First-principles data

| Crystal | Space group | Method | Remark | Result |
|---|---|---|---|---|
| VNi4Rh2 | P1, #1 | DFT-r2SCAN | - | volume of the unit cell 165.3 Å³; number of atoms in the cell 14 |
| Tl2LiAgBr2Cl2 | Pmm2, #25 | MACE-MPA-0 (machine-learned potential) | - | volume of the unit cell (8 atoms) 240.4 Å³; volume per atom 30.04 Å³ |
| Fe5Hg | Cmmm, #65 | DFT-r2SCAN | - | unit cell volume (12 atoms) 160.0 Å³ |
| C15 ScNi2 | - | rev-vdW-DF2 | - | unit-cell volume (24 atoms) 323.0 Å³ |
| WTi3Si2Ge2 | Pm, #6 | DFT-r2SCAN | - | cell volume V 122.8 Å³; number of formula units Z 1; volume per atom 15.36 Å³ |
| Fr2AgCmBr6 | Fm-3m, #225 | r²SCAN+rVV10 | - | cell volume V (40 atoms) 1440 Å³ |
| Rb2TeS2 | Cmc21 | DFT-PBEsol | - | volume of the unit cell 614.2 Å³; number of atoms in the cell 20; volume per atom 30.71 Å³ |
| Rb2TeCl4I2 | I4/m | r²SCAN-L | - | unit cell volume (18 atoms) 635.1 Å³ |
| sodium bismuth titanate | C2/m, #12 | MACE-MPA-0 (machine-learned potential) | - | cell volume 318.8 Å³; number of atoms in the cell 20 |
| Ti2CN | Cm, #8 | DFT-PBEsol | - | volume of the conventional unit cell (Z = 6) 229.9 Å³; volume per atom 9.580 Å³ |
| rhombohedral lanthanum aluminate | - | DFT-PBEsol | - | unit cell volume (hexagonal axes, Z = 6) 323.7 Å³ |
| Mg4Pt2GaGe | P-6m2, #187 | MACE-MPA-0 (machine-learned potential) | - | unit-cell volume 143.2 Å³; number of atoms in the cell 8 |
| W2MoS5Se | Cm, #8 | HSE06+D3(BJ) | - | cell volume (18 atoms) 307.6 Å³; volume per atom 17.09 Å³ |
| Ga6N2PAs3 | P3m1, #156 | DFT-PBEsol | - | unit-cell volume (Z = 1) 219.2 Å³; volume per atom 18.26 Å³ |
| Ba3Zn2P4 | C2/m, #12 | vdW-DF-C09 | - | unit cell volume 452.1 Å³; number of atoms in the cell 18 |
| AgAuSnO2 | C2/c | DFT (LDA) | doubtful: it relaxed to a cell whose proportions differ from the given one's by over 8% | cell volume V 309.5 Å³; number of atoms in the cell 20 |